Compound & Space group & Functional & Result \\
\hline
LaTiS3 & Pnma & DFT-r2SCAN & energy above hull (E$_{hull}$) 15 meV per atom; E$_{coh}$ per atom 5.56 eV/atom; theoretical density 4.62 g cm⁻³ \\
Cs$_8$I$_3$Br$_5$ & R-3m, No. 166 & r2SCAN+rVV10 & energy above hull (E$_{hull}$) 47 meV per atom; E$_{coh}$ per atom 3.04 eV/atom; theoretical density 3.79 g cm⁻³; E$_{form}$ (SOC) -1.910 eV/atom \\
Rb$_2$TlZn$_2$F$_7$ & I4/mmm, No. 139 & DFT-r2SCAN & energy above hull (E$_{hull}$) 17 meV per atom; E$_{coh}$ per atom 3.70 eV/atom; theoretical density 5.68 g cm⁻³; E$_{form}$ (SOC) -2.628 eV/atom \\
SrPuN2 & P63/mmc & DFT-r2SCAN & energy above hull (E$_{hull}$) 8 meV per atom; E$_{coh}$ per atom 4.97 eV/atom; theoretical density 9.07 g cm⁻³; E$_{form}$ (SOC) -1.315 eV/atom \\
La$_9$AlGe$_3$S$_{21}$ & R3, No. 146 & DFT-r2SCAN & energy above hull (E$_{hull}$) 0.0 meV per atom; E$_{coh}$ per atom 5.23 eV/atom; theoretical density 4.42 g cm⁻³ \\
Mn(NH$_3$)$_2$Br$_2$ & C2/m, No. 12 & r2SCAN+U+rVV10 & energy above hull (E$_{hull}$) 0.0 meV per atom; theoretical density 2.96 g cm⁻³ \\
CdMn$_5$Br$_{12}$ & C2/m, No. 12 & r2SCAN+U+rVV10 & energy above hull (E$_{hull}$) 1 meV per atom; theoretical density 4.56 g cm⁻³ \\
C9H10ClFO2S & P-1 & r2SCAN+rVV10 & energy above hull (E$_{hull}$) 240 meV per atom; E$_{coh}$ per atom 4.62 eV/atom; theoretical density 1.63 g cm⁻³ \\
C8H18Cl3FeN2O6 & C2 & r2SCAN+U+rVV10 & energy above hull (E$_{hull}$) 156 meV per atom; theoretical density 1.85 g cm⁻³ \\
C$_{12}$H$_{32}$Br$_2$CoO$_{10}$ & P-1, No. 2 & r2SCAN+rVV10 & energy above hull (E$_{hull}$) 158 meV per atom; E$_{coh}$ per atom 4.09 eV/atom; theoretical density 1.82 g cm⁻³ \\
CaYSe$_2$F & P4/nmm, No. 129 & DFT-r2SCAN & energy above hull (E$_{hull}$) 108 meV per atom; E$_{coh}$ per atom 5.18 eV/atom; theoretical density 4.46 g cm⁻³ \\
Tl$_2$HgI$_2$Br$_2$ & Ama2, No. 40 & r2SCAN+rVV10 & energy above hull (E$_{hull}$) 18 meV per atom; E$_{coh}$ per atom 2.29 eV/atom; theoretical density 6.76 g cm⁻³; E$_{form}$ (SOC) -0.625 eV/atom \\
NaInSn$_2$F$_8$ & P2/m, No. 10 & r2SCAN+rVV10 & energy above hull (E$_{hull}$) 76 meV per atom; E$_{coh}$ per atom 4.10 eV/atom; theoretical density 4.81 g cm⁻³; E$_{form}$ (SOC) -2.608 eV/atom \\
Rb$_2$NaCo(CN)$_6$ & P2$_1$/c, No. 14 & DFT-r2SCAN & energy above hull (E$_{hull}$) 46 meV per atom; E$_{coh}$ per atom 5.34 eV/atom; theoretical density 2.36 g cm⁻³ \\
Ge7Si25 & P1 & DFT-r2SCAN & energy above hull (E$_{hull}$) 6 meV per atom; E$_{coh}$ per atom 4.49 eV/atom; theoretical density 3.04 g cm⁻³ \\
GaVSe$_3$ & P2$_1$/m, No. 11 & r2SCAN+rVV10 & energy above hull (E$_{hull}$) 74 meV per atom; E$_{coh}$ per atom 3.99 eV/atom; theoretical density 5.15 g cm⁻³ \\